DFT results

r2SCAN + SOC predicts that p-type carriers in zinc monosulfide [P6$_3$mc, no. 186] has a Seebeck coefficient at 300 K (doping 1e+19 per cm³) of 367 μV/K.